First-principles data

N12 run on Hf3ZrNi6 in Cm finished: cell volume = 293.1 Å³, number of formula units Z = 2
DFT-r2SCAN run on Os5PtB4 in P-6m2 finished: unit cell volume (Z = 1) = 112.3 Å³
DFT (LDA) run on Mg8SiSn3 in Pm-3m finished: volume of the unit cell = 286.0 Å³, number of formula units Z = 1
PET-MAD-S 1.6 (machine-learned potential) run on In2AlGaTe4 in I-42m finished: unit cell volume = 499.0 Å³, number of atoms in the cell = 16, volume per atom = 31.19 Å³
DFT (LDA) run on hcp Ta in P6_3/mmc finished: cell volume V (2 atoms) = 35.13 Å³
DFT-HSE06 run on LuIn2 in P6/mmm finished: conventional cell volume = 73.22 Å³, number of atoms in the cell = 3
vdW-DF-cx run on Li2BaGeS4 in I-42m finished: cell volume V = 352.6 Å³, number of atoms in the cell = 16, volume per atom = 22.04 Å³
PET-MAD-S 1.6 (machine-learned potential) run on 4H-Ag finished: volume of the unit cell = 69.84 Å³, number of atoms in the cell = 4
BEEF-vdW run on chalcostibite CuSbS2 in Pnma finished: volume of the unit cell (Z = 4) = 352.4 Å³
DFT-r2SCAN run on K6MgCl8 in P6_3/mmc finished: unit cell volume (Z = 2) = 949.5 Å³
DFT-r2SCAN run on Sc2ZrNi3Al3 in Amm2 finished: unit cell volume = 283.3 Å³, number of atoms in the cell = 18
r2SCAN+U run on NiSbO(PO4)2 in Pnma finished: cell volume = 669.8 Å³, number of atoms in the cell = 52